Crystal	Space group	Case	Functional	Tensile surface stress averaged over directions [N/m]
Rb2S3	Cmc21	(110) surface, ending in Rb over S and S	r2SCAN+rVV10	0.0
tetragonal TmNi2B2C	I4/mmm, tetragonal	(101) face, half a layer of Tm termination above Ni	r²SCAN	1.2
UPdSn	P63/mmc	(10-10) surface, ending in PdSn over 2 U	r²SCAN	2.1
tetragonal Mn2CoAl3	P4/mmm, tetragonal	(100) face, half a layer of Mn2Co termination above 3 Al	r²SCAN	1.6
orthorhombic Pd5In3	Pbam, orthorhombic	(010) face, half a layer of PdIn termination above Pd	r²SCAN	2.2
tetragonal LaPd2Si2	I4/mmm, tetragonal	(103) face, Pd termination above Si	r²SCAN	0.8
PtHg2	P4/mmm	(100) surface, ending in half a plane of Hg over PtHg	r²SCAN	1.3
half-Heusler HfPdSn	F-43m	(110) surface, ending in HfPdSn over HfPdSn	r²SCAN	1.6